Calculated properties

crystal & symmetry & theory & remark & result \\
\hline
Ba4C2CuLiO10 & I-42m, tetragonal & r2SCAN & - & unit cell volume (Z = 2) 506.5 Å³ \\
yttrium scandium arsenide Y4ScAs5 & I4/m, tetragonal & r2SCAN & - & unit cell volume (Z = 2) 478.0 Å³ \\
L12 PdCu3 & Pm-3m & PBEsol & - & unit cell volume 48.87 Å³; number of atoms in the cell 4 \\
AlAsBiP & Cc, monoclinic & LDA & - & unit cell volume 381.1 Å³; number of formula units Z 4 \\
Sr2AlTaO6 & P4/mmm & r2SCAN & - & unit cell volume 120.8 Å³; number of formula units Z 1 \\
BiOSbSr4 & I4mm, tetragonal & PBEsol & - & unit cell volume (14 atoms) 425.4 Å³ \\
sodium sulfide Na2S & Pnma, orthorhombic & PBEsol & - & unit cell volume 252.7 Å³; number of atoms in the cell 12 \\
As2MgSi & P3m1, trigonal & PET-OMat-S (machine-learned potential) & - & unit cell volume 98.79 Å³; number of atoms in the cell 4 \\
ClI3K2 & P-1, triclinic & PBEsol & - & unit cell volume (12 atoms) 522.8 Å³ \\
GaInP3Sb & P3m1, trigonal & r2SCAN & - & unit cell volume 148.3 Å³; number of atoms in the cell 6 \\
TiNbRu2 intermetallic & P4/mmm, tetragonal & PBEsol & - & unit cell volume 118.3 Å³; number of atoms in the cell 8 \\
zinc aluminum selenide ZnAl2Se4 & I-42m, tetragonal & PET-MAD-S 1.6 (machine-learned potential) & - & unit cell volume (14 atoms) 336.4 Å³ \\
Ba2CrNbOS5 & I4mm, tetragonal & PBEsol & not the ground state & unit cell volume 399.9 Å³; number of formula units Z 2 \\
niobium cobalt carbide Nb3Co3C & Fd-3m, cubic & PBE & - & unit cell volume 1462 Å³; number of atoms in the cell 112 \\
cadmium aluminum oxide CdAl10O16 & R3m, rhombohedral & r2SCAN & - & unit cell volume (hexagonal axes, 81 atoms) 774.4 Å³ \\
Al3InN3P & Cm, monoclinic & HSE06 & - & unit cell volume (Z = 2) 242.1 Å³ \\